Simulation summary

vdW-DF-cx run on kesterite Cu2ZnSnS4, -1.5% [001] uniaxial strain finished: strain-induced change in total energy = 0.671 meV per atom, uniaxial tensile stress (negative in compression) = -0.698 GPa
PET-OMAD-S (machine-learned potential) run on orthorhombic Ga2BP3 (Cmc2_1), uniaxial [010] strain of +1.5%, laterally clamped finished: strain-induced change in total energy = 2.316 meV per atom, uniaxial tensile stress (negative in compression) = 2.907 GPa